Simulation summary

RbMnAtO6 (space group P312) was studied in r2SCAN, where its electric field gradient (EFG) V_zz at rubidium nuclei equals -6.66 ×10²¹ V/m², its EFG asymmetry parameter η at the Rb site equals 0.00, its size of the Rb NMR quadrupolar coupling C_Q equals 21.5 MHz, its highest pure quadrupole resonance frequency of rubidium equals 10.7 MHz, its electric field gradient (EFG) V_zz at manganese nuclei equals 0.94 ×10²¹ V/m² and its EFG asymmetry parameter η at the Mn site equals 0.05. K3La3CeS8 (space group R-3m) was studied in HSE06, where its calculated direct band gap equals 2.74 eV and its bandgap calculated with spin–orbit coupling (SOC) equals 2.60 eV. A Si atom occupying a Hf lattice site neighboring a Ta atom occupying a Hf lattice site (Si_Hf–Ta_Hf) in HfO2 (space group Pca2_1) was studied in HSE06 (remark: some electrons of Si_Hf–Ta_Hf(-6) may be the host's own; Si_Hf–Ta_Hf(-6) may not be converged; the host may rearrange around Si_Hf–Ta_Hf(-6)), where its metastable (5-/6-) defect level above the top of the valence band equals 5.70 eV and its metastable (5-/6-) defect level below the bottom of the conduction band equals 0.39 eV. Within r2SCAN, CaZrGe2O7 (space group C2) is found to have a Kurtz–Perry effective second-harmonic generation coefficient d_KP of 1.09 pm/V, a d_max for E(2ω) ∥ E(ω) of 1.53 pm/V and a nonlinear optical Miller delta δ_M of 0.077 pm/V. HfRh6Ga (space group P4/mmm) was studied in PET-OMat-S (machine-learned potential), where its Hill shear modulus equals 81.31 GPa, its modulus of elasticity (Hill average) equals 215.6 GPa, its C11 equals 340.0 GPa, its C12 equals 102.9 GPa, its C13 equals 176.7 GPa and its C33 equals 266.3 GPa. La3InAl (space group Cmcm) was studied in r2SCAN, where its per-atom electron population of the occupied La(5d) states equals 2.2, its centroid of the occupied La 5d PDOS (E_F = 0) equals -1.47 eV, its per-atom electron population of the occupied La(4f) states equals 0.1, its centroid of the occupied La 4f PDOS (E_F = 0) equals -0.82 eV, its per-atom electron population of the occupied In(5s) states equals 1.2 and its centroid of the occupied In 5s PDOS (E_F = 0) equals -5.45 eV. SrIr3Cu2 (space group P6/mmm) was studied in r2SCAN (remark: metallic, and in good metals electrons carry most of the heat), where its Pugh's ratio B/G equals 2.54, its longitudinal sound velocity equals 4.46 km s⁻¹, its speed of sound (transverse waves) equals 2.27 km s⁻¹, its average elastic wave velocity v_m equals 2.54 km s⁻¹, its T_D equals 296 K and its κ_L,min equals 0.76 W/(m K). Within r2SCAN, a random alloy of V1.5Mo1.5B2 (space group P4/mbm) is found to have a formation energy of -0.63 eV per atom. Within r2SCAN, Ca3LaIr (space group C2/m) is found to have a SOC-corrected cohesive energy of 3.62 eV per atom. Within r2SCAN, the (101) surface of Ba4Sc3O10 (space group I4/mmm) (ending in ScO over O, ScO, O and Ba and, on the other side, ending in O over ScO, O and Ba) is found to have a γ_avg of 0.86 J m-2 and a mean direction-averaged surface stress (tensile positive) of 0.8 N/m. Y3RuO7 (space group C222_1) was studied in r2SCAN, where its bulk modulus K equals 147 GPa. Within r²SCAN+rVV10, MgGeAs2 (110) on AgGaSe2 (110), coincidence cell 3 is found to have a W_sep of 0.70 J m-2, a shortest cross-interface distance d_min of 2.39 Å and an interfacial dipole step Δ_dip of -0.23 eV. YPdIn (space group P-62m) was studied in r2SCAN, where its electric field gradient (EFG) V_zz at yttrium nuclei equals 2.27 ×10²¹ V/m², its EFG asymmetry parameter η at the Y site equals 0.51, its electric field gradient (EFG) V_zz at indium nuclei equals -6.02 ×10²¹ V/m², its EFG asymmetry parameter η at the In site equals 0.42, its size of the In NMR quadrupolar coupling C_Q equals 112 MHz and its highest pure quadrupole resonance frequency of indium equals 18.5 MHz. MgBi2O4 (space group C2/m) was studied in PBEsol, where its lowest zone-center optical phonon frequency (negative if imaginary) equals 62.80 cm⁻¹, its mean electronic dielectric constant ε_∞ equals 5.416 and its direction-averaged n(0) equals 2.327. KNa3Cu2As2 (space group Pm) was studied in PBEsol, where its speed of sound (longitudinal, polycrystalline) equals 3.712 km s⁻¹, its shear sound speed (polycrystalline) equals 2.036 km s⁻¹ and its θ_D from the mean sound velocity equals 240.2 K. Within WC, LuAg2 (space group P6/mmm) (on the lattice of LuIn2) is found to have an electronic DOS in a window of about ±0.2 eV centered on the Fermi energy of 0.738 states/eV per atom and a mean carrier speed at the Fermi energy of 5.373 10⁵ m/s.